Computed values

## AlB3Ba3O9 (R-3), at 300 K
r2SCAN results
κ_lat (a axis): 2.8 W m⁻¹ K⁻¹
κL along b: 2.8 W m⁻¹ K⁻¹
lattice thermal conductivity along the c axis: 4.1 W m⁻¹ K⁻¹

## P63/mmc Ti2AlC(0001) on P4/mmm MnPt(110)
r2SCAN+rVV10 results
shortest interatomic distance across the interface: 2.60 Å

## Se3V (P2_1/m)
r2SCAN+rVV10 results
remark: may be too low, without LO-TO splitting
highest lattice vibrational frequency: 342 cm-1

## SbSeSn (Pmn2_1)
PET-MAD-S 1.6 (machine-learned potential) results
lowest ω_opt(Γ) (< 0 if imaginary): 22.92 cm-1

## AuPd2Zr2 (Cmcm), (110) slab, terminated by Pd over Zr
r2SCAN results
surface formation energy: 1.7 J m⁻²

## Rb2Pt3USe6 (Fmmm)
r2SCAN+rVV10 results
saturation magnetic polarisation Js: 0.071 T

## Se3TeZn4 (R3m)
r2SCAN+rVV10 and r2SCAN results
electron polaron coupling constant α: 0.331
polaron binding energy for electrons: 9.8 meV
polaronic electron mass: 0.13 m_0
Fröhlich coupling constant α for holes: 0.796
hole polaron stabilization energy: 24 meV

## Sc4Zn2Ga5 (P2/m)
r2SCAN results
bare Drude plasma energy: 3.94 eV
lowest principal unscreened plasma frequency: 3.29 eV
lowest plasmon frequency: 14.33 eV
solar absorptance at zero transmittance: 41 %
visible transmittance T_vis at a film thickness of 10 nm: 28 %
hyperbolic bandwidth: 0.00 eV

## cubic Rb2S(111) on trigonal SiO2(10-10)
r2SCAN+rVV10 results
shortest interatomic distance across the interface: 2.14 Å

## LaRu3C (Pm-3m)
r2SCAN+rVV10 results
shear modulus G: 113 GPa
Young's modulus: 288 GPa

## Co2O4Rb5 (P-1)
r2SCAN results
energy above hull (E_hull): 4 meV/atom
cohesive energy per atom: 3.47 eV per atom
crystallographic density Dx: 4.01 g/cm^3

## β-V2O5 (P21/m)
rVV10 results
lowest ω_opt(Γ) (< 0 if imaginary): 88.26 cm-1